DFT results

- hexagonal UCuSb (P6<sub>3</sub>/mmc): DFT (r2SCAN) (remark: doubtful: this method may have relaxed the cell to another structure than the given one) unit cell volume (6 atoms) 122.5 Å³, volume per atom 20.42 Å³
- orthorhombic MgZnSnO<sub>4</sub> (Imma): MACE-MPA-0 (machine-learned potential) unit cell volume 330.2 Å³, number of atoms in the cell 28, volume per atom 11.79 Å³
- B2 CaCd: DFT (LDA) unit cell volume (2 atoms) 49.72 Å³, volume per atom 24.86 Å³
- tetragonal Hf<sub>3</sub>MoN<sub>4</sub> (I4/mmm): DFT (r2SCAN) unit cell volume (16 atoms) 180.3 Å³
- C8H9NSe (P-1): rVV10 unit cell volume (Z = 2) 390.8 Å³
- monoclinic ordered Hf<sub>0.5</sub>Ti<sub>0.5</sub>O<sub>2</sub> (C2/m): DFT-PBE unit cell volume 312.5 Å³, number of atoms in the cell 24, volume per atom 13.02 Å³
- Pb3SSeTe (P3m1): DFT-PBEsol unit cell volume 174.0 Å³, number of formula units Z 1
- hexagonal Pd<sub>6</sub>SiGe<sub>2</sub> (P-6): DFT-PBEsol unit cell volume (9 atoms) 130.4 Å³, volume per atom 14.49 Å³
- tetragonal Lu<sub>2</sub>ScO<sub>2</sub> (I4/mmm): HSEsol unit cell volume (10 atoms) 214.5 Å³
- tetragonal Ba<sub>2</sub>HfS<sub>4</sub> (I4/mmm): DFT (r2SCAN) unit cell volume (Z = 2) 386.7 Å³
- trigonal Sr<sub>2</sub>YS<sub>3</sub> (P-3m1): DFT (r2SCAN) unit cell volume (6 atoms) 149.5 Å³, volume per atom 24.92 Å³
- tetragonal BaAuSn<sub>3</sub> (I4mm): DFT (r2SCAN) unit cell volume (Z = 2) 286.0 Å³, volume per atom 28.60 Å³
- rhombohedral Ag<sub>2</sub>Zn<sub>3</sub> (R-3m): DFT (r2SCAN) unit cell volume (hexagonal axes) 232.1 Å³, number of formula units Z 3
- FeGa3 (P42/mnm): N12 unit cell volume 244.3 Å³, number of atoms in the cell 16
- monoclinic Li<sub>2</sub>RuTaO<sub>6</sub> (Pc): DFT (r2SCAN) unit cell volume 202.0 Å³, number of atoms in the cell 20
- orthorhombic Sr<sub>2</sub>Ni<sub>5</sub>Zn<sub>5</sub> (Cmmm): DFT (r2SCAN) unit cell volume 380.6 Å³, number of formula units Z 2
- orthorhombic ScPdAg (Cmcm): PET-MAD-S 1.6 (machine-learned potential) unit cell volume (Z = 4) 211.0 Å³, volume per atom 17.58 Å³
- CaOCl (C2/m): rVV10 unit cell volume (Z = 4) 234.4 Å³
- monoclinic ZrTiB<sub>2</sub> (P2<sub>1</sub>/c): PET-OMat-S (machine-learned potential) unit cell volume 195.2 Å³, number of formula units Z 4
- Hf3Pd (P4/mmm): HSE12s unit cell volume 81.35 Å³, number of atoms in the cell 4
- monoclinic Ca<sub>2</sub>Al<sub>3</sub>GaTe<sub>8</sub> (C2): PET-OMAD-S (machine-learned potential) (remark: doubtful: it relaxed to a cell whose proportions differ from the given one's by over 8%) unit cell volume 894.2 Å³, number of formula units Z 2
- tetragonal ordered Zr<sub>0.5</sub>Ti<sub>0.5</sub>CoAs (P-4m2): r2SCAN+rVV10 unit cell volume 91.48 Å³, number of atoms in the cell 6
- Ga2AsS4 (P4/nnc): DFT (r2SCAN) unit cell volume 631.7 Å³, number of atoms in the cell 28
- farringtonite Mg3(PO4)2 (P21/c): PET-MAD (a learned potential that was trained on r2SCAN), at its own relaxed structure and not DFT's unit cell volume 316.2 Å³, number of atoms in the cell 26